Computed values

| compound | symmetry | case | theory | remark | surface energy γ [J/m^2] |
|---|---|---|---|---|---|
| SrPdSb | P-6m2 | (11-20) facet, 11.3 Å slab | optB86b-vdW | doubtful: it includes the strain energy of another functional's geometry | 1.03 |
| LaScGe | I4/mmm | (001) surface | r2SCAN | - | 0.63 |
| LiFe6Ge4 | R-3m | (10-11) facet, outermost layer a half layer of Li, subsurface FeGe | r2SCAN | - | 1.32 |
| NdMnGeH | P4/nmm | (102) surface, ending in MnH over Ge | r2SCAN | - | 1.15 |
| Y2RhNiAl | Imm2 | (100) facet, 6.2 Å slab | LDA | doubtful: it includes the strain energy of another functional's geometry | 1.76 |
| antiperovskite Rb3AuO | Pm-3m | (100) surface | r2SCAN | - | 0.20 |
| Ag2Th2N2TeSe | R3m | (10-14) facet | r2SCAN | - | 0.48 |
| MoP | P-6m2 | (20-21) surface | r²SCAN+rVV10 | - | 2.57 |
| GeO2 | Fd-3m | (311) surface | r2SCAN | - | 1.14 |
| Y4InN3 | P63/mmc | (10-12) facet | r²SCAN+rVV10 | - | 1.61 |
| tantalum trisulfide (TaS3) | P21/m | (201) facet | r²SCAN+rVV10 | - | 0.26 |
| UO3 | P212121 | (100) surface, 13.0 Å film | r2SCAN | - | 0.75 |
| Mg4CuAg3Sb4 | I-4c2 | (110) surface | r²SCAN+rVV10 | - | 0.72 |
| smirnite (Bi2O2(TeO3)) | - | (120) facet, outermost layer Te, subsurface BiO | r²SCAN+rVV10 | - | 0.62 |
| A15 Nb3Os | Pm-3n | (210) facet | r2SCAN | - | 2.84 |
| AgCu2AsS4 | I-42m | (112) surface | r2SCAN | may be polar | 0.38 |
| ScVFe2 | Fm-3m | (221) facet | r2SCAN | perhaps lowered by a distortion | 1.75 |
| Ag2MnF6 | P-3 | (0001) facet | r²SCAN+U | - | 0.27 |
| TaIrGe | Pnma | (101) facet | r2SCAN | - | 2.14 |
| B1 scandium arsenide | - | (111) facet, outermost layer a half layer of As, subsurface Sc | r2SCAN | - | 1.88 |
| Sc3Zn2In | P4/mmm | (110) facet, 11.7 Å slab | PBEsol | - | 1.36 |
| SrAg2Al5 | Immm | (011) surface, ending in half a plane of Sr over Al | r2SCAN | - | 1.03 |
| AgMnS2 | C2/m | (10-1) facet, outermost layer S, subsurface AgMn | r2SCAN | - | 0.30 |
| Sc5Se2 | C2/c | (20-1) facet | r2SCAN | - | 1.10 |